Q: What does HSE06+SOC give for electrons in ScNbIr2Sb2 in Pmn21?
A: The maximum PF/τ at 300 K is 6.5 ×10¹⁰ W/(m K² s), the maximum PF/τ at 600 K is 18 ×10¹⁰ W/(m K² s) and the maximum PF/τ at 900 K is 27 ×10¹⁰ W/(m K² s).

Task: estimate the r2SCAN+rVV10 result for F-43m AlAs(110) on F-43m GaP(110).
Answer: reversible work per unit area to separate the interface into two free surfaces 2.06 J m-2, distance between the closest film and substrate atoms 2.36 Å and dipole at the interface -0.15 eV

Q: What does r2SCAN+SOC give for electron transport in AlSrGeF in P4/nmm, tetragonal (remark: The undoped crystal's own electrons and holes change the coefficient by 10 μV/K or more up to 10²⁰ per cm³ at 300 K, up to 10²⁰ at 600 K and up to 10²⁰ at 900 K, and the second set's often at heavier doping and lower temperature too. Those values, of which some even have their sign reversed, hang on the overlap, and on giving electrons and holes the same relaxation time. r2SCAN can close a real gap. HSE06 gives these bands no gap)?
A: The Seebeck coefficient at 600 K and a carrier concentration of 1e+18 cm⁻³ is 52 μV K⁻¹, the Seebeck coefficient at 600 K and a carrier concentration of 1e+19 cm⁻³ is 49 μV K⁻¹, the Seebeck coefficient at 600 K and a carrier concentration of 1e+20 cm⁻³ is 13 μV K⁻¹ and the Seebeck coefficient at 600 K and a carrier concentration of 1e+21 cm⁻³ is -49 μV K⁻¹.

Q: What does DFT (r2SCAN) give for CaCl4 in P-1, triclinic (cell parameters taken from SrCl4)?
A: The frequency of the lowest Γ-point optical mode (negative values denote imaginary frequencies) is 38.23 1/cm, the one-third of the trace of the high-frequency dielectric tensor is 3.180 and the isotropically averaged refractive index n(λ → ∞) is 1.783.

Task: estimate the DFT (r2SCAN) result for AuGeSb in P213 (on the lattice of AuSnSb).
Answer: frequency of the lowest Γ-point optical mode (negative values denote imaginary frequencies) 51.74 1/cm

Q: What does DFT-PBEsol give for neutral Cd on the Sr site (Cd_Sr) in CdSr2O3 in Immm, orthorhombic (relative to the pure elements, supercell of 30 atoms)?
A: The defect formation enthalpy ΔHf is 3.51 eV.

Q: What does r2SCAN+rVV10 give for I4/mcm Ir3Si(101) on R-3c Fe2O3(10-11)?
A: The shortest nearest-neighbor distance across the interface is 1.72 Å and the interfacial dipole energy is -0.0912 eV.

Task: estimate the hybrid DFT (HSE06) result for Ga3LaCaS7 in P21, monoclinic.
Answer: computed min. direct gap 3.33 eV and computed SOC-corrected band gap 3.32 eV

Q: What does DFT (r2SCAN) give for LaCmS3 in Pnma, orthorhombic?
A: The spacing between the uppermost valence band and the next one of like spin is 0.00 eV.

Q: What does hybrid DFT (HSE06) give for Hg2Sn4S3Te3 in Pm, monoclinic (at 3 GPa)?
A: The computed smallest valence-to-conduction band gap at the same k-point is 0.957 eV.

Q: What does hybrid DFT (HSE06) give for La4Ni6Au2SiGe7 in I-42m (-1% biaxial strain in the (001) plane)?
A: The average DOS within approximately ±0.4 eV of the Fermi level is 0.386 states/eV per atom, the strain energy is 1.896 meV/atom and the average in-plane normal stress (+ tensile, − compressive) is -1.761 GPa.

Q: What does DFT (r2SCAN) give for ordered Al0.25Ga0.75O in P1, triclinic?
A: The one-third of the trace of the high-frequency dielectric tensor is 3.927 and the isotropically averaged refractive index n(λ → ∞) is 1.982.